Computed values

| Compound | Symmetry | Functional | Result |
|---|---|---|---|
| LiAlPF | P6_3mc | PET-MAD-S 1.6 (machine-learned potential) | unit-cell volume 107.0 Å³; number of formula units Z 2 |
| Zn2HfO4 | C2/m | r2SCAN | unit-cell volume (28 atoms) 326.5 Å³ |
| CoPtNi | Imm2 | EAM (force field) | unit-cell volume 71.97 Å³; number of atoms in the cell 6 |
| V3Co2Ir | C2/m | r2SCAN | unit-cell volume (Z = 2) 146.6 Å³; volume per atom 12.21 Å³ |
| Sr5Si2N6 | C2/c | r2SCAN | unit-cell volume (Z = 4) 862.7 Å³ |
| YO2 | P-1 | r2SCAN | unit-cell volume 120.8 Å³; number of formula units Z 3; volume per atom 13.42 Å³ |
| Fr2CuInCl6 | Fm-3m | r²SCAN+rVV10 | unit-cell volume (40 atoms) 1066 Å³ |
| ZrTiSiGe | Pmm2 | PBEsol | unit-cell volume 134.6 Å³; number of atoms in the cell 8 |
| Cs4HfSnCl12 | R-3m | PET-OMat-S (machine-learned potential) | unit-cell volume (hexagonal axes) 1865 Å³; number of atoms in the cell 54 |
| CoNiCu3 | R3m | PBEsol | unit-cell volume (hexagonal axes) 163.5 Å³; number of atoms in the cell 15 |
| CoGe | Pm-3m | SevenNet-0 (machine-learned potential) | unit-cell volume 24.78 Å³; number of formula units Z 1 |
| chalcopyrite AgAlS2 | I-42d | PET-OMAD-S (machine-learned potential) | unit-cell volume 331.1 Å³; number of atoms in the cell 16 |
| Zr5CN4 | R-3m | PBE | unit-cell volume (hexagonal axes, Z = 3) 370.1 Å³ |
| NaLi17Cu9Sn9 | P3m1 | r²SCAN+rVV10 | unit-cell volume (Z = 1) 555.8 Å³; volume per atom 15.44 Å³ |
| Cu2CoSiO5 | C2/m | r²SCAN+U | unit-cell volume (Z = 4) 411.1 Å³ |
| La3Ni4Ga2 | C2/m | r²SCAN+rVV10 | unit-cell volume 346.7 Å³; number of formula units Z 2 |
| PtZrSnSe6 | P312 | rev-vdW-DF2 | unit-cell volume (9 atoms) 228.5 Å³; volume per atom 25.39 Å³ |
| SrPt2GaAl | I-4m2 | MACE-MPA-0 (machine-learned potential) | unit-cell volume 203.7 Å³; number of formula units Z 2 |
| Pd2HgMgO4 | C2/m | MACE-MPA-0 (machine-learned potential) | unit-cell volume 223.3 Å³; number of formula units Z 2; volume per atom 13.96 Å³ |
| BaSi2 | P6/mmm | PBEsol | unit-cell volume 72.69 Å³; number of formula units Z 1 |
| CdTiO3 | R3c | PBE | unit-cell volume (hexagonal axes) 351.6 Å³; number of atoms in the cell 30; volume per atom 11.72 Å³ |
| Ca3OTe2 | P-3m1 | SevenNet-0 (machine-learned potential) | unit-cell volume 155.4 Å³; number of formula units Z 1 |
| Zr2Sn2S5Se3 | P3m1 | rev-vdW-DF2 | unit-cell volume 285.5 Å³; number of formula units Z 1; volume per atom 23.79 Å³ |
| CaMnWO6 | P312 | BEEF-vdW | unit-cell volume 115.3 Å³; number of atoms in the cell 9 |